AlCdCuTe3 in C2221 by r2SCAN -> volume of the conventional unit cell 715.7 Å³, number of atoms in the cell 24
NaK5 in P63/mmc by r2SCAN -> volume of the conventional unit cell (12 atoms) 860.0 Å³
Zn3CdTe4 in P63mc by bond-order (force field) -> volume of the conventional unit cell 463.3 Å³, number of formula units Z 2
ZnCu2SiTeS3 in P1 by r2SCAN+rVV10 -> volume of the conventional unit cell 157.0 Å³, number of formula units Z 1
Tb2GeB2O8 in Pbcn by r2SCAN -> volume of the conventional unit cell 545.0 Å³, number of atoms in the cell 52
SnPbBa2O6 in Fm-3m by PBEsol -> volume of the conventional unit cell (Z = 4) 594.2 Å³
CTe2 in R-3m by HSE06+D3 -> volume of the conventional unit cell (hexagonal axes) 361.8 Å³, number of formula units Z 3, volume per atom 40.20 Å³
Ta12CrAl5C6 in P-62m by PBEsol -> volume of the conventional unit cell 337.2 Å³, number of atoms in the cell 24, volume per atom 14.05 Å³
HMgOF in Pmn21 by HSE06 -> volume of the conventional unit cell (Z = 2) 70.04 Å³
GeW6O18 in Amm2 by r2SCAN+U -> volume of the conventional unit cell 2192 Å³, number of formula units Z 6, volume per atom 14.61 Å³
Sn2NbTaY2 in P-4m2 by HSE06 -> volume of the conventional unit cell 142.6 Å³, number of formula units Z 1
Hg2Zn3S5 in R3m by HSE06 -> volume of the conventional unit cell (hexagonal axes) 667.5 Å³, number of atoms in the cell 30, volume per atom 22.25 Å³
silicon carbide in Imm2 by PET-MAD-S 1.6 (machine-learned potential) -> volume of the conventional unit cell 89.83 Å³, number of formula units Z 4
NiV7 in Im-3m by BEEF-vdW -> volume of the conventional unit cell (16 atoms) 208.8 Å³
cubic triuranium silicide by HSE06 -> volume of the conventional unit cell (Z = 1) 75.22 Å³
RbBrCl2 in R-3m by LDA -> volume of the conventional unit cell (hexagonal axes, 12 atoms) 326.4 Å³